DFT (r2SCAN) predicts that BiNiZr in F-43m has a shortest Ni–Bi distance of 2.70 angstrom and a shortest Zr–Ni distance of 2.70 angstrom. r2SCAN+rVV10 gives NiAs(10-10) (P6₃/mmc)/BaSiO₃(001) (P2₁2₁2₁) a closest atomic contact across the interface of 2.01 angstrom and an interface dipole of 1.70 eV. DFT (r2SCAN) predicts that Zn₆IrSr₂ in P-3m1 has a mean Bader charge on strontium atoms of 1.33 e, a mean Bader charge on iridium atoms of -1.43 e and a mean Bader charge on zinc atoms of -0.20 e. DFT (r2SCAN) gives Ir₅Cr₂Mo in Fmm2 a shortest Cr–Ir distance of 2.63 angstrom, a shortest Mo–Ir distance of 2.65 angstrom and a shortest Ir–Ir distance of 2.67 angstrom. DFT (r2SCAN) predicts that InNbPd₂ in P4/mmm has a Pd 4d partial density of states at the Fermi level per eV per Pd atom of 0.32, a Nb 4d partial density of states at the Fermi level per eV per Nb atom of 1.29, an In 5s partial density of states at the Fermi level per eV per In atom of 0.070 and an In 5p partial density of states at the Fermi level per eV per In atom of 0.38. r2SCAN with HSE06 band edges gives a Mg-for-Y substitution (MgY) in zircon-type yttrium arsenate (in the growth that favours it most) (remark: further charges may be stable) a formation energy at the VBM for charge state 0 of 2.54 eV and a formation energy at the VBM for charge state -1 of 4.04 eV. DFT (r2SCAN) gives Al₅Ir₂Y in Immm an energy width ΔE of the hyperbolic window of 0.00 eV and an avg. Im ε_inter for λ from 800 to 2500 nm of 34. r2SCAN+rVV10 predicts that amorphous Si61Ba26La13 oxynitride with 13% N (remark: a learned potential made the glass) has a ρ of 4.00 g/cm3. hybrid DFT (HSE06) predicts that Ga₇N₂P₅ in I-4m2 (+2.25% uniaxial strain along [001]) has a calculated band gap Eg of 1.09 eV. r2SCAN+U predicts that RhCuO₂ in P6₃/mmc has a four-phonon scattering fraction for heat-carrying modes at 300 K from the Boltzmann transport equation with r2SCAN+U of 12.2 %. r2SCAN+rVV10 predicts that VYSe₄ in P-1 (at 300 K) has a heat-carrier mean free path (median) of 34 nm, a κ-weighted median phonon speed of 1.5 km/s and a median heat-carrier lifetime of 21 ps. DFT (r2SCAN) gives YP3O9 in Cc a stiffness coefficient c11 of 99.8 GPa, a stiffness coefficient c12 of 20.3 GPa, a stiffness coefficient c13 of 13.3 GPa, a stiffness coefficient c22 of 66.6 GPa, a stiffness coefficient c23 of 23.8 GPa and a stiffness coefficient c33 of 51.9 GPa. MACE-MPA-0 (machine-learned potential) gives AlCuLuBaO₅ in P4mm a volume per atom of 12.8 Å3/atom. TASK predicts that Zn3WN4 in Pmn21 has an excess of the minimum direct energy gap over Eg (DFT, TASK functional) of 0.21 eV. DFT (r2SCAN) predicts that Ir-193 Moessbauer spectrometry of IrRhLa₂P₂O₂ in P-4m2 has an Ir isomer shift relative to Ir metal of -0.25 mm/s. a dielectric-dependent hybrid+SOC gives PbZr0.5Hf0.5O3/LaScO3 on LaScO3(001) a hole barrier from the first layer into the second layer of 0.853 eV, a calculated band gap Eg of the first layer of 3.443 eV and a calculated band gap Eg of the second layer of 6.168 eV. DFT (r2SCAN) predicts that Sn₂Mg₃Ca in C2/m has a calculated band gap Eg of 0.00 eV. DFT (r2SCAN) gives Pd₆LaSi₄ in P-6m2 a bulk elastic modulus of 165 GPa. DFT (r2SCAN) gives non-crystalline Ta₂O₅–WO₃–GeO₂ (38.9 mol% Ta₂O₅, 34.7 mol% WO₃, 26.4 mol% GeO₂) (remark: a learned potential made the glass) a static dielectric constant of 14.174. DFT (r2SCAN) gives FrV2S4 in Pnnm a distance to the convex hull of 94 meV atom⁻¹, a mass density of 4.53 g/cm3 and a ΔHf (incl. SOC) of -1.176 eV per atom. r2SCAN with HSE06 band edges predicts that a F-for-S substitution (FS) in AlCuGeS₄ in I-4 (in the growth that favours it most) has a formation energy with the Fermi level at midgap of 1.89 eV. DFT (r2SCAN) predicts that MoNbO₂ in R-3m has a largest local moment of 0.66 μB, a magnetic polarization J of 0.00 T, an unsigned degree of spin polarisation at EF of 0.00 % and an energy change from FM to the most stable non-FM ordering of -22 meV per magnetic atom. PET-OMat-S (machine-learned potential) gives AuNiHfSi₂ in I-4m2 a bulk elastic modulus of 156 GPa. hybrid DFT (HSE06) predicts that H in an interstitial position (Hᵢ) in BiTaO₄ (bismuth tantalate) in Pnna has a charge-state transition level (+1/-1) referenced to the VBM of 3.64 eV and a charge-state transition level (+1/-1) under the CBM of 0.81 eV.